crystal	symmetry	functional	result
CaBiSbO6	P312	SCAN	cell volume 126.3 Å³; number of formula units Z 1
orthorhombic Si2Ta3Ti	Fmm2	HSE06	cell volume (Z = 4) 379.3 Å³
tetragonal Mg2Se4Si	I-4	r2SCAN+rVV10	cell volume (14 atoms) 352.4 Å³
HfO2	Pca21	PET-OMat-S (machine-learned potential)	cell volume 135.0 Å³; number of atoms in the cell 12; volume per atom 11.25 Å³
rhombohedral GaN4SbSi	R3	LDA	cell volume (hexagonal axes) 357.2 Å³; number of formula units Z 3
tetragonal AlCuGa	P4/nmm	MACE-MPA-0 (machine-learned potential)	cell volume (Z = 2) 98.28 Å³
trigonal Ag2CuPd3	P-3m1	PBEsol	cell volume (Z = 1) 88.94 Å³
PtB	Fmmm	PBEsol	cell volume (16 atoms) 216.8 Å³